Simulation summary

Compound  Symmetry  Case  Theory  Remark  Result
Al2PdRh  P4/mmm  -  r2SCAN  -  volume-normalized absorption cross section of a small nanosphere in water (400–700 nm) 29 μm²/μm³; volume-normalized absorption cross section of a small nanosphere in water (700–1350 nm) 6.7 μm²/μm³
CaYMg  P4/nmm  -  r2SCAN  -  maximum local magnetic moment 0.23 μB; μ_0M_s 0.00 T; magnitude of the spin polarisation of the Fermi-level density of states 0.00 %; ferromagnetic stabilization energy relative to the lowest competing magnetic order -10 meV per magnetic atom
VSmO4  I4_1/amd  for T = 600 K  r2SCAN  -  frequency ω at which the normalized cumulative κL of 100 nm grains reaches 50% 72 cm^-1; frequency ω at which the normalized cumulative κL of 100 nm grains reaches 90% 309 cm^-1
PbCl2-type ThS2  -  -  HSE06 with spin–orbit coupling  -  σa/τ (undoped, 900 K) 8.9e-05 ×10¹⁸ per Ω m s; relaxation-time-normalized electrical conductivity of the undoped crystal parallel to the b axis at 900 K 7.9e-05 ×10¹⁸ per Ω m s; relaxation-time-normalized electrical conductivity of the undoped crystal parallel to the c axis at 900 K 0.00010 ×10¹⁸ per Ω m s
K10O3I4  I4/mmm  -  r2SCAN+rVV10  -  3p-projected electron count per K site in the occupied bands 6.0; occupied K 3p band centre relative to the VBM -14.10 eV; 2p-projected electron count per O site in the occupied bands 5.4; occupied O 2p band centre relative to the VBM -0.46 eV; 5p-projected electron count per I site in the occupied bands 5.7; occupied I 5p band centre relative to the VBM -3.72 eV
AgZnMn4Se8  F-43m  -  r2SCAN  -  maximum local magnetic moment 3.86 μB; μ_0M_s 0.57 T; magnitude of the spin polarisation of the Fermi-level density of states 100 %; ferromagnetic stabilization energy relative to the lowest competing magnetic order 64 meV per magnetic atom
Zn2P2S6  R-3  -  r2SCAN+rVV10  -  mass-specific isochoric heat capacity at 298 K 0.555 J/g·K
lonsdaleite Si  -  Cu interstitial (Cu(i)), in the growth environment that most promotes this defect  r2SCAN with HSE06 band edges  -  charge-state +1 formation energy (EF at the VB maximum) 1.23 eV; charge-state 0 formation energy (EF at the VB maximum) 2.05 eV; charge-state -1 formation energy (EF at the VB maximum) 3.22 eV
GaAl2B2P5  Cm  uniaxially strained by +4.5% along [010]  DSH  -  calculated band gap 1.47 eV
Sr3Fe2PdO9  P-3m1  -  r2SCAN+U  -  d ln M/d ln V 0.45; bulk modulus B 158 GPa
Sr2PN3  Cmce  mobile holes (h⁺)  HSE06 with spin–orbit coupling  -  peak thermoelectric power factor per relaxation time at 300 K for a thermopower magnitude of 100 μV/K or more 10 ×10¹⁰ W/(m K² s)
TeSe3O  P1  electrons in the conduction band  r2SCAN with spin–orbit coupling  The undoped crystal's own electrons and holes change the coefficient by 10 μV/K or more up to 10¹⁸ per cm³ at 900 K, and the second set's often at heavier doping and lower temperature too. Those values hang on the gap, and on giving electrons and holes the same relaxation time. r2SCAN usually makes a gap too narrow. HSE06 gives these bands a gap of 1.70 eV  absolute Seebeck coefficient S(T = 600 K) at doping level N = 1e+18 cm⁻³ -692 μV/K; absolute Seebeck coefficient S(T = 600 K) at doping level N = 1e+19 cm⁻³ -494 μV/K; absolute Seebeck coefficient S(T = 600 K) at doping level N = 1e+20 cm⁻³ -299 μV/K; absolute Seebeck coefficient S(T = 600 K) at doping level N = 1e+21 cm⁻³ -118 μV/K
Ni3C(01-12)/AlF3(11-20)  -  -  r2SCAN+rVV10  this method failed a lab check: work of separation  work of separation 0.61 J/m^2
Tl2SeCl4Br2  I4/mmm  (001)-plane biaxial strain: +3%  TM  -  CBM effective mass 0.54 m₀
MgCuBaTe3  Cmcm  -  r2SCAN+rVV10  -  reflectance trough wavelength 690 nm; R at the reflectance dip 10 %
UI2Cl  Cmcm  -  r2SCAN+rVV10  -  U magnetic moment 2.69 μB